Computed values

1. Ca4Ag3F12 (space group Im-3): DFT (r2SCAN) (remark: may be too low, without LO-TO splitting) ω_max 426 cm^-1
2. AgCu2SnTe4 (space group I-42m): r2SCAN+rVV10 main component V_zz of the EFG tensor at Ag -0.07 ×10²¹ V/m², electric field gradient asymmetry η at the silver nucleus 0.00, main component V_zz of the EFG tensor at Cu -0.43 ×10²¹ V/m², electric field gradient asymmetry η at the copper nucleus 0.00, unsigned quadrupole coupling constant (QCC) of Cu 2.29 MHz, highest Cu NQR frequency 1.15 MHz
3. GaS2 (space group P-1), electrons: r2SCAN + spin-orbit coupling peak τ-scaled power factor σS²/τ at room temperature under the constraint abs(S) ≥ 100 μV K⁻¹ 7.3 ×10¹⁰ W/(m K² s)
4. interface of Ge with GeSn (Sn fraction 0.125) on a (001) Ge substrate: HSE06 + spin-orbit coupling computed band gap of the first layer 0.716 eV
5. CaZnSnAs2 (space group Cmc2_1): hybrid DFT (HSE06) computed electronic band gap 1.22 eV
6. Ag2AlBO4 (space group I-4): DFT (PBEsol) lowest zone-centre optic mode frequency (negative when imaginary) 73.01 cm^-1
7. MnPd3Cu4 (space group I4/mmm): DFT (r2SCAN) net spin moment 0.00 μB per atom
8. Fe5Rh3 (space group Cmmm): DFT (r2SCAN) plasma frequency ω_p 4.79 eV, root mean square (RMS) electron velocity on the Fermi surface 6.46 ×10⁵ m/s, electrical resistivity times electron MFP 18.4 ×10⁻¹⁶ Ω m², ω_p,min 4.71 eV, largest intraband plasma frequency 4.92 eV, best-axis ρλ 17.7 ×10⁻¹⁶ Ω m²
9. LaMo2Si2C (space group P4/mmm), +2.4% uniaxial strain along [110], other dimensions held: hybrid DFT (HSE06) lowest zone-centre optic mode frequency (negative when imaginary) 116.5 cm^-1
10. LiCaUF8 (space group I-4): r2SCAN+U single-crystal elastic constant C16 -10.4 GPa
11. Sr8AuN4(0001) surface (space group R-3m), terminated by half a plane of Au, with 4 Sr beneath: r2SCAN+rVV10 E_vac − E_F 3.33 eV
12. Ti2HfTaC2N2 (space group C2/m): DFT (r2SCAN) unit cell dimension a 10.30 Å, lattice parameter b 3.115 Å, cell parameter along the c axis 10.80 Å, mass density 9.874 g/cm3, nearest-neighbor distance averaged over all atoms 2.171 Å, β (conventional cell) 100.1 degrees